In₂HfS₃ in #11; r2SCAN+rVV10; E_hull 32 meV atom⁻¹; crystal binding energy relative to isolated atoms 4.64 eV per atom; total DOS at the Fermi energy 0.019 per eV per atom; band value of the electronic specific heat coefficient 0.24 mJ/(mol K²); volumetric mass density 5.76 g/cc; E_form (SOC) -1.101 eV per atom
quaternary Heusler MnCoRhSn in #216; r²SCAN; E_hull 3 meV atom⁻¹; crystal binding energy relative to isolated atoms 4.53 eV per atom; total DOS at the Fermi energy 0.30 per eV per atom; band value of the electronic specific heat coefficient 2.84 mJ/(mol K²); volumetric mass density 9.64 g/cc; E_form (SOC) -0.364 eV per atom
CaLa₅Te₈ in #82; r2SCAN+rVV10; E_hull 11 meV atom⁻¹; crystal binding energy relative to isolated atoms 4.97 eV per atom; total DOS at the Fermi energy 0.57 per eV per atom; band value of the electronic specific heat coefficient 18.8 mJ/(mol K²); volumetric mass density 6.49 g/cc; E_form (SOC) -1.867 eV per atom
Sc₃AgC in #221; r²SCAN; E_hull 19 meV atom⁻¹; crystal binding energy relative to isolated atoms 4.97 eV per atom; total DOS at the Fermi energy 0.60 per eV per atom; band value of the electronic specific heat coefficient 7.00 mJ/(mol K²); volumetric mass density 4.60 g/cc